SnSb4As3 (R3m, No. 160), start: r²SCAN by G0W0@r2SCAN => τe at 2 eV (G₀W₀) 15.7 fs, λ_IMFP of electrons at an energy of 2 eV (G0W0) 9.7 nm, G0W0 quasiparticle lifetime of holes 2 eV below the Fermi level 8.1 fs, G0W0 hole inelastic mean free path at 2 eV 4.9 nm, λ_IMFP of electrons at an energy of 5 eV (G0W0) 1.9 nm
ThRe2Al10 (Cmcm, No. 63) by G0W0@r2SCAN => τe at 2 eV (G₀W₀) 10.2 fs, λ_IMFP of electrons at an energy of 2 eV (G0W0) 2.0 nm, λ_IMFP of electrons at an energy of 5 eV (G0W0) 0.6 nm, G0W0 quasiparticle lifetime of holes 2 eV below the Fermi level 6.3 fs, G0W0 hole inelastic mean free path at 2 eV 1.41 nm
Na2LiAu4 (R-3m, No. 166), start: r²SCAN by G0W0@r2SCAN => τe at 2 eV (G₀W₀) 6.6 fs, λ_IMFP of electrons at an energy of 2 eV (G0W0) 6.2 nm, G0W0 quasiparticle lifetime of holes 2 eV below the Fermi level 12.8 fs, G0W0 hole inelastic mean free path at 2 eV 4.8 nm, λ_IMFP of electrons at an energy of 5 eV (G0W0) 1.6 nm